Computed values

crystal, space group, theory, remark, result
ruthenium iridium silicide (Ru₂Ir₃Si₁₀), "I4/mmm, tetragonal", GGA-PBE, -, unit cell volume 464.9 Å³; number of atoms in the cell 30; volume per atom 15.50 Å³
Na2AlInH8, Amm2, r²SCAN, -, unit cell volume 337.6 Å³; number of formula units Z 2
Sc₆As₅Se, "C2/m, monoclinic", r²SCAN, -, unit cell volume (24 atoms) 491.5 Å³; volume per atom 20.48 Å³
CdLuAsS, "R3m, rhombohedral", AM05, -, "cell volume (hexagonal axes, 12 atoms) 338.7 Å³"
La-Cr-Al compound LaCr₂Al₂₀, "Fd-3m, cubic", r²SCAN, -, unit cell volume 3014 Å³; number of atoms in the cell 184
SnSiO4, Pmn21, GGA-PBEsol, -, unit-cell volume 119.5 Å³; number of formula units Z 2
Co₃PtGeSi₃, "R3, rhombohedral", GGA-PBE, -, cell volume (hexagonal axes) 292.7 Å³; number of formula units Z 3
K₄Ta₃O₈(OH)₂, "Amm2, orthorhombic", r²SCAN, -, cell volume V (38 atoms) 461.3 Å³
ZrHfGa6, P4/mmm, PET-OMat-S (machine-learned potential), -, unit-cell volume 139.6 Å³; number of formula units Z 1
SnSi₃O₈, "R3m, rhombohedral", GGA-PBEsol, -, unit cell volume (hexagonal axes) 712.8 Å³; number of formula units Z 3
Co-Pt-Zn compound CoPt₆Zn₅, "Immm, orthorhombic", r²SCAN, -, conventional cell volume (Z = 2) 337.9 Å³
tetragonal CsO₂, -, optB88-vdW, -, unit cell volume (6 atoms) 137.2 Å³
manganese copper gallium nitride (Mn₂CuGaN), "P4/mmm, tetragonal", GGA-PBEsol, not the ground state, cell volume V (5 atoms) 54.89 Å³; volume per atom 10.98 Å³
MgInPO₅, "P2₁/c, monoclinic", r²SCAN, -, unit-cell volume (Z = 4) 407.9 Å³; volume per atom 12.75 Å³
Fe-Ni-Pd compound Fe₂NiPd, "Cmmm, orthorhombic", MS0, -, cell volume (Z = 2) 98.74 Å³
Hg2MgSTe2, Imm2, SevenNet-0 (machine-learned potential), -, unit cell volume (12 atoms) 387.4 Å³